DFT results

CsGeIBr$_2$ [#123] / r²SCAN+rVV10 / effective mass of electrons 0.11 m_0
TaSi2 [I4/mmm] / r²SCAN, from the Fermi surface / mean plasma energy ħω_p 5.88 eV; vs measured: TaSi2 (P6222): plasma energy 3.45 eV (optical)
LaCrSe$_3$ [#62] / r2SCAN meta-GGA / C44 46.7 GPa / C55 39.3 GPa / C66 56.9 GPa
AlTa$_2$O$_6$ [#136] / r2SCAN meta-GGA / principal EFG component V$_{zz}$ at the Al site -0.91 ×10²¹ V/m² / aluminum electric field gradient (EFG) asymmetry parameter 0.52 / Al quadrupolar coupling constant C$_Q$ (absolute value) 3.22 MHz / highest ν$_{NQR}$(Al) 0.923 MHz / principal EFG component V$_{zz}$ at the Ta site -7.26 ×10²¹ V/m² / tantalum electric field gradient (EFG) asymmetry parameter 0.67
ScNbN$_2$ [#166] / r2SCAN meta-GGA / formation energy -1.74 eV/atom
LaMg$_3$As$_3$ [#148] / r²SCAN+rVV10 / electron mass m* in the basal (ab) plane 0.40 m_0 / electron effective mass along [001] 3.9 m_0
Tm (10$\bar{1}$0) (P6$_3$/mmc)/Bi$_2$Te$_3$ (0001) (R$\bar{3}$m) / r²SCAN+rVV10 / shortest distance across the interface 2.79 Å / interface dipole barrier -1.12 eV
Ge$_2$SiO$_6$ [#15], H$_\text{i}$ / DD-RSH-CAM / (1-/1+) transition level above the valence band 6.76 eV / (1-/1+) transition level below the conduction band 2.28 eV
ZrAl$_2$Si [#63] / r2SCAN meta-GGA / Zr 4d PDOS at E$_F$ (states/eV/Zr atom) 0.40 / Al 3p PDOS at E$_F$ (states/eV/Al atom) 0.11 / Si 3p PDOS at E$_F$ (states/eV/Si atom) 0.21
Y$_5$Mg$_4$Ru [#123] / r2SCAN meta-GGA / Y 4d PDOS at E$_F$ (states/eV/Y atom) 1.11 / Ru 4d PDOS at E$_F$ (states/eV/Ru atom) 0.32
Rb2NpI5Cl [I4mm] / r²SCAN+U / V/N 45.0 A^3/atom
Al3PAs2 [P3m1] / r2SCAN meta-GGA / lowest zone-center optical phonon frequency (negative if imaginary) 73.29 cm⁻¹ / lattice thermal conductivity (κ$_{xx}$ + κ$_{yy}$ + κ$_{zz}$)/3 at room temperature 60.56 W/(m·K) / κ$_{ph}$(300 K) perpendicular to the c axis 67.47 W/(m·K) / c-axis phonon thermal conductivity κ$_{ph}$ at room temperature 46.75 W/(m·K) / κ$_l$,avg (300 K, no isotope scattering) 60.56 W/(m·K)
alpha-Sr3(PO4)2 [R-3m], Cl on O's site, site 6c at 0 0 0.33 / HSE06 hybrid DFT / (1-/1+) transition level above the valence band 4.72 eV / (1-/1+) transition level below the conduction band 2.72 eV
Hf3As [C2/c], (11-2) surface / r2SCAN meta-GGA / work function 3.81 eV
Yb$_2$MnS$_4$ thiospinel / r2SCAN meta-GGA / small-sphere absorption in water over the 400–700 nm range 3.3 μm²/μm³ / small-sphere absorption in water over the 700–1350 nm range 9.2 μm²/μm³
CaNpBr$_6$ [#12] / r²SCAN+rVV10 / E$_{hull}$ 1 meV per atom / E$_{coh}$ per atom 3.86 eV/atom / density 4.62 g/cm^3 / spin-orbit-corrected formation energy per atom -1.855 eV/atom
Tl$_2$Sc$_2$TeS$_6$ [#12], at 300 K / r²SCAN+rVV10 / lattice component of thermal conductivity (κ$_l$) 1.2 W/(m·K) / lattice contribution to thermal conductivity in the isotopically pure limit 1.2 W/(m·K) / phonon thermal conductivity for a grain size of 100 nm 1.0 W/(m·K) / lattice thermal diffusivity α$_L$ 0.78 mm²/s / heat capacity at constant volume (C$_v$) 1.53 MJ/(m³ K) / C$_v$-weighted anharmonic phonon linewidth as % of frequency 3.4
K3AlP2 [P-1], K vacancy, site 2i at 0.33 0.62 0.48, in the growth that favours it most / r²SCAN+rVV10 with HSE06 band edges (remark: further charges may be stable) / midgap formation energy 0.48 eV
La2Ni3Ga4Al [P-4m2] / r2SCAN meta-GGA / L* 76 / CIE a* 5 / CIELAB b* (+ yellow, − blue) 2 / chroma C* 5
FeRh2 [P-3m1] / r2SCAN meta-GGA / L* 88 / CIE a* 1 / CIELAB b* (+ yellow, − blue) -1 / chroma C* 1
chalcopyrite CuFeS$_2$(1 1 0) surface, CuFeS$_2$-terminated, with CuFeS$_2$ beneath, from the bulk band edges / HSE06 hybrid DFT / surface electron affinity χ 5.12 eV
Ba2SrCaC4O12 [Pm] / MACE-MPA-0+D3(BJ) (machine-learned potential) / VRH shear modulus G 24.52 GPa / Young's modulus (Voigt–Reuss–Hill average) 64.13 GPa / highest Γ-point phonon frequency of the simulation cell 1494 cm⁻¹ / enthalpy of mixing ΔH$_{mix}$ from the P21/m end members BaCaC$_2$O$_6$ and BaSrC$_2$O$_6$ 3.314 meV per atom / Poisson's ratio (Voigt–Reuss–Hill average) 0.308 / speed of sound (longitudinal, polycrystalline) 4.844 km s⁻¹
Li$_3$PaNp$_3$S$_8$ [#166] / r2SCAN meta-GGA / net spin moment 0.00 Bohr magnetons per atom
Pb$_2$AsP [#38] / DFT (PBEsol) / computed bandgap 0.00 eV